| compound | symmetry | method | polarization-dependent reflectance difference (555 nm) [points] |
|---|---|---|---|
| orthorhombic K₃Tl₄Te₄ | Immm | r2SCAN meta-GGA | 4 |